Computed values

Ca$_4$Mg$_3$Zn in P4/mmm, tetragonal
functional: DFT (r2SCAN)
interband ε$_2$ at 0.5 eV: 29
interband ε$_2$ at 0.75 eV: 7.3
interband ε$_2$ at 1 eV: 4.8
interband ε$_2$ at 1.25 eV: 9.1
interband ε$_2$ at 1.5 eV: 9.4
interband ε$_2$ at 2 eV: 9.3

AgMo$_6$Te$_6$ in C2/m, monoclinic
functional: r²SCAN+rVV10
interband ε$_2$ at 3 eV: 17
interband ε$_2$ at 5 eV: 12